1. tantalum molybdenum arsenide (Ta₅Mo₂As₂) (space group I4/mmm): r2SCAN+rVV10 cell volume 307.3 Å³, number of atoms in the cell 18, volume per atom 17.07 Å³
2. SbBAs₂ (space group P-3m1): rev-vdW-DF2 cell volume 156.8 Å³, number of formula units Z 2
3. Ti3Pt2Ga (space group P4/mmm): r2SCAN+SOC cell volume 91.82 Å³, number of atoms in the cell 6, volume per atom 15.30 Å³
4. barium calcium vanadium oxide (BaCa₂V₂O₈) (space group R-3m): DFT-r2SCAN cell volume (hexagonal axes) 527.7 Å³, number of formula units Z 3
5. GeSi₂O₆ (space group C2): PET-MAD-S 1.6 (machine-learned potential) cell volume 233.9 Å³, number of atoms in the cell 18
6. cadmium palladium nitride (Cd₃PdN) (space group Pm-3m): SevenNet-l3i5 (machine-learned potential) cell volume 87.29 Å³, number of atoms in the cell 5
7. orthorhombic perovskite potassium metaniobate: DFT-r2SCAN cell volume (Z = 2) 130.2 Å³
8. intermetallic Ta₂Ga (space group I4/mmm): DFT-PBEsol cell volume (6 atoms) 100.3 Å³, volume per atom 16.71 Å³
9. C₁₅H₁₅FN₄O₂S₂ (space group P-1): r2SCAN+rVV10 cell volume 790.9 Å³, number of atoms in the cell 78
10. palladium niobium selenide (PdNbSe) (space group P2₁3): DFT-r2SCAN cell volume (Z = 4) 231.0 Å³
11. intermetallic Ru₂NiCu (space group P4/mmm): DFT-PBEsol cell volume 48.89 Å³, number of formula units Z 1
12. MgScAlHfO₆ (space group R3): DFT-r2SCAN cell volume (hexagonal axes, 30 atoms) 321.4 Å³